Calculated properties

Q: What does DFT-PBEsol give for TaAuAl (P63/mmc)?
A: The conventional cell volume is 97.98 Å³, the number of formula units Z is 2 and the volume per atom is 16.33 Å³.

Q: What does DFT (LDA) give for tetragonal diiron arsenide (Fe2As) (P4/nmm, No. 129)?
A: The unit cell volume is 70.38 Å³ and the number of formula units Z is 2.

Q: What does DFT-r2SCAN give for trigonal magnesium monosulfide (MgS) (P3m1, No. 156)?
A: The cell volume is 363.0 Å³, the number of atoms in the cell is 16 and the volume per atom is 22.69 Å³.

Task: estimate the GFN1-xTB (tight binding) result for In2Ga3AlN6 (Pm).
Answer: unit cell volume (Z = 1) 170.5 Å³ and volume per atom 14.21 Å³

Q: What does DFT-PBEsol give for tetragonal Sn3C2Ge (I-4m2, No. 119)?
A: The conventional cell volume is 240.8 Å³ and the number of formula units Z is 2.

Task: estimate the DFT (LDA) result for Sc2SeS (P63/mmc).
Answer: cell volume V 143.3 Å³ and number of formula units Z 2

Q: What does DFT-PBEsol give for hexagonal Ni3Ga2Ge (P-6m2, No. 187)?
A: The cell volume (Z = 1) is 82.38 Å³.

Task: estimate the DFT-HSE06 result for tetragonal BaIn4GeSi2 (P4/mmm, No. 123).
Answer: unit cell volume (Z = 1) 207.4 Å³ and volume per atom 25.93 Å³

Q: What does DFT-PBEsol give for monoclinic yttrium dicarbide (YC2) (C2/c, No. 15)?
A: The volume of the conventional unit cell (Z = 4) is 162.9 Å³.

Q: What does MACE-MPA-0 (machine-learned potential) give for Co4CuAgSn8 (C2/m)?
A: The unit cell volume is 546.1 Å³, the number of formula units Z is 2 and the volume per atom is 19.50 Å³.

Q: What does DFT-PBEsol give for trigonal SrSn2P2 (P-3m1, No. 164)?
A: The volume of the conventional unit cell is 130.8 Å³, the number of formula units Z is 1 and the volume per atom is 26.16 Å³.

Q: What does MEAM (force field) give for tetragonal MnCo2Fe9 (P4/mmm, No. 123)?
A: The volume of the unit cell is 140.8 Å³ and the number of atoms in the cell is 12.

Task: estimate the SevenNet-l3i5 (machine-learned potential) result for Mg5Al3 (Amm2).
Answer: unit cell volume 321.3 Å³ and number of atoms in the cell 16

Task: estimate the r2SCANh result for monoclinic ordered Ca2SnSe0.5S3.5 (Pm, No. 6).
Answer: conventional cell volume 324.6 Å³ and number of atoms in the cell 14

Task: estimate the spline MEAM (force field) result for Mo (Im-3m).
Answer: unit-cell volume (2 atoms) 31.78 Å³ and volume per atom 15.89 Å³

Q: What does DFT-PBEsol give for monoclinic HfSc2Ru4In (C2/m, No. 12)?
A: The unit cell volume is 257.2 Å³ and the number of formula units Z is 2.

Task: estimate the MACE-MPA-0 (machine-learned potential) result for trigonal Hg2Mn2SeTe3 (P3m1, No. 156).
Answer: unit-cell volume 269.9 Å³ and number of formula units Z 1

Task: estimate the DFT-r2SCAN result for rhombohedral Ba2Sr2Pd11Cd2 (R-3m, No. 166).
Answer: cell volume V (hexagonal axes, 51 atoms) 1085 Å³

Task: estimate the DFT-r2SCAN result for hexagonal CaAuP (P63/mmc, No. 194).
Answer: unit cell volume 124.8 Å³ and number of formula units Z 2

Q: What does SCAN+rVV10 give for Y2AuMg (Fm-3m)?
A: The unit-cell volume is 384.3 Å³ and the number of atoms in the cell is 16.

Task: estimate the DFT-r2SCAN result for tetragonal beryllium selenide (BeSe) (P42/mnm, No. 136).
Answer: cell volume V 144.0 Å³ and number of atoms in the cell 8

Q: What does r2SCAN+rVV10 give for triclinic IrI2Br2 (P-1, No. 2)?
A: The volume of the conventional unit cell is 2276 Å³ and the number of atoms in the cell is 70.

Q: What does DFT-r2SCAN give for orthorhombic LuCuB4 (Cmmm, No. 65)?
A: The unit cell volume is 229.7 Å³, the number of formula units Z is 4 and the volume per atom is 9.570 Å³.

Q: What does DFT-PBE give for NbZrCN (R3m)?
A: The conventional cell volume (hexagonal axes) is 141.3 Å³ and the number of atoms in the cell is 12.

Q: What does r2SCAN+U give for monoclinic Y2CoTiO6 (P21/c, No. 14)?
A: The cell volume is 228.2 Å³, the number of atoms in the cell is 20 and the volume per atom is 11.41 Å³.

Q: What does DFT (LDA) give for K2HgZnAs2 (P-6m2)?
A: The volume of the conventional unit cell is 158.4 Å³, the number of formula units Z is 1 and the volume per atom is 26.40 Å³.

Q: What does GFN1-xTB (tight binding) give for wurtzite copper monoiodide?
A: The unit cell volume is 118.9 Å³ and the number of formula units Z is 2.

Task: estimate the vdW-DF3-opt1 result for trigonal TaPt2S2Se4 (P3m1, No. 156).
Answer: unit cell volume 187.0 Å³ and number of atoms in the cell 9

Task: estimate the MACE-MPA-0 (machine-learned potential) result for spinel CdIn2O4 (Fd-3m).
Answer: unit cell volume 809.5 Å³ and number of formula units Z 8

Task: estimate the DFT (LDA) result for PdPtZn10 (C2/m).
Answer: cell volume V (Z = 2) 312.5 Å³

Task: estimate the DFT-PBEsol result for monoclinic FePS (P21/c, No. 14).
Answer: unit cell volume (Z = 4) 151.8 Å³

Q: What does DFT-r2SCAN give for Mg2HfZr2 (I4/mmm)?
A: The cell volume V is 226.3 Å³ and the number of formula units Z is 2.